Calculated properties

monoclinic Mo5Al [C2/m] by r2SCAN meta-GGA => dip position in the reflection spectrum 410 nm, dip reflectance 56 %
monoclinic GePN3 [P2_1] by r²SCAN shifted to the HSE06 gap => direct absorption edge (α = 1 μm⁻¹) 5.53 eV, theoretical onset–gap separation (E_onset − E_gap) 0.05 eV, direct absorption edge (α = 10 μm⁻¹) 5.96 eV, 589 nm absorption coefficient due to k-conserving transitions 0.00 per μm, theoretical maximum power conversion efficiency of a 0.5 μm thick solar cell from direct absorption 0.0 %
Rb3TeBr [Pnma] by r²SCAN+rVV10 => principal EFG component V_zz at the Te site -4.61 ×10²¹ V/m², EFG asymmetry (Te) 0.73, principal EFG component V_zz at the Br site 2.89 ×10²¹ V/m², EFG asymmetry (Br) 0.27, Br quadrupolar coupling constant C_Q (absolute value) 21.6 MHz, highest Br NQR frequency 10.9 MHz
tetragonal CaHfV2O8 [I-4m2], neutral oxygen-site vacancy (site 1 of 2), 36-atom cell by optB88-vdW => net magnetic moment of the simulation cell (spin only) 1.996 μB, maximum local spin moment 1.651 μB
tetragonal CoPd4Pt4 [I4/mmm] by r2SCAN meta-GGA => volume dependence of the magnetic moment, ∂ln m/∂ln V 0.74, modulus of hydrostatic compression 216 GPa
tetragonal BaAl4Sb2O12 [I4/m], (100)-oriented surface, terminated by a half layer of Ba, with 2 O beneath by r2SCAN meta-GGA => specific surface energy 1.43 J m-2
zinc-blende GaAs [F-43m], oxygen-tin pair (O_As–Sn_Ga) by HSE06 hybrid DFT (remark: shallow levels aren't counted) => highest stable q 2 e, min. stable charge state 0 e
wurtzite CdS [P6_3mc], -2.25% uniaxial strain along [1-100], other dimensions held by HSE06 hybrid DFT => mean distance to the closest neighbouring atom 2.526 Å, min. S–1NN distance 2.526 Å, longest S–X distance (X = first-shell neighbor) 2.536 Å
cubic ScAu2Zn [Fm-3m], (111)-oriented surface by r2SCAN meta-GGA => electron work function 4.49 eV
tetragonal ScZn2Ga [P4/mmm] by r2SCAN meta-GGA => optical reflectivity R at 450 nm 60 %, optical reflectivity R at 550 nm 55 %, optical reflectivity R at 633 nm 52 %, optical reflectivity R at 650 nm 51 %
orthorhombic K2HI [Pnma] by r²SCAN+rVV10 => E_hull 20 meV per atom, cohesive energy 2.39 eV/atom, ρ 2.67 g/cm^3, heat of formation with spin-orbit effects included -0.974 eV/atom
Sc5Ni2Te [I4/mcm] by r2SCAN meta-GGA => hyperbolic spectral bandwidth Δ(ħω) 0.00 eV, average interband ε₂ between 800 and 2500 nm 41
Nb2Co2Au [P4/mbm] by r2SCAN meta-GGA => paramagnetic Curie–Weiss temperature -85 K
monoclinic Rb2MgUTe4 [P2/m] by r²SCAN+rVV10 => absolute local spin moment on U including SOC 2.08 μB, total spin mag. moment incl. SO coupling 1.93 μB per formula unit
NASICON-type CaTi4(PO4)6, electrons in the conduction band by HSE06 + spin-orbit coupling (remark: The electrons are so heavy that they may hop rather than move in bands, which the calculation assumes) => peak relaxation-time-normalized power factor at 300 K 3.4 ×10¹⁰ W/(m K² s), peak relaxation-time-normalized power factor at 600 K 3.4 ×10¹⁰ W/(m K² s), peak relaxation-time-normalized power factor at 900 K 3.4 ×10¹⁰ W/(m K² s)
BaRh5P3 [Cmcm], (010) surface by r2SCAN meta-GGA => electron work function 4.32 eV